r²SCAN predicts that Sc3Fe (Cmcm) has an average QTAIM atomic volume of Sc of 15.9 Å^3 and an average QTAIM atomic volume of Fe of 32.3 Å^3.
r²SCAN gives Mg3Cu13 (P4mm) an average QTAIM atomic volume of Mg of 5.2 Å^3 and an average QTAIM atomic volume of Cu of 14.2 Å^3.
r²SCAN predicts that MgZrRh (Pnma) has an average QTAIM atomic volume of Mg of 6.1 Å^3, an average QTAIM atomic volume of Zr of 16.4 Å^3 and an average QTAIM atomic volume of Rh of 33.0 Å^3.
r²SCAN predicts that Y2Rh2ZnAl (Ibam) has an average QTAIM atomic volume of Y of 16.2 Å^3, an average QTAIM atomic volume of Rh of 29.9 Å^3, an average QTAIM atomic volume of Zn of 14.9 Å^3 and an average QTAIM atomic volume of Al of 8.3 Å^3.
r²SCAN+rVV10 gives (NH4)2SnF6 (P-3m1) an average QTAIM atomic volume of N of 14.0 Å^3, an average QTAIM atomic volume of H of 2.3 Å^3, an average QTAIM atomic volume of Sn of 9.2 Å^3 and an average QTAIM atomic volume of F of 14.7 Å^3.
r²SCAN+rVV10 predicts that La2NiRhBi4 (P-4m2) has an average QTAIM atomic volume of La of 23.0 Å^3, an average QTAIM atomic volume of Ni of 15.7 Å^3, an average QTAIM atomic volume of Rh of 20.5 Å^3 and an average QTAIM atomic volume of Bi of 32.1 Å^3.
r²SCAN gives PbZrO3 (Imma) an average QTAIM atomic volume of Pb of 20.3 Å^3, an average QTAIM atomic volume of Zr of 9.9 Å^3 and an average QTAIM atomic volume of O of 13.5 Å^3.
r²SCAN predicts that LuZn3GaO6 (R3m) has an average QTAIM atomic volume of Lu of 11.7 Å^3, an average QTAIM atomic volume of Zn of 10.5 Å^3, an average QTAIM atomic volume of Ga of 8.0 Å^3 and an average QTAIM atomic volume of O of 13.4 Å^3.